According to DFT (r2SCAN), orthorhombic TlCuHfS₃ (space group Cmcm, orthorhombic) has a shear modulus of 28.2 GPa, a Young's modulus E of 70.7 GPa, a ν of 0.25, a density of 7.00 g/cm³, a bulk modulus (K) of 44.4 GPa and a universal anisotropy of 1.7. According to r2SCAN+U, Ba2YMn3O8 (space group P4/mmm) has a shear modulus of 81.9 GPa, a Young's modulus E of 206 GPa, a ν of 0.26, a density of 6.10 g/cm³, a bulk modulus (K) of 139 GPa and a universal anisotropy of 0.46.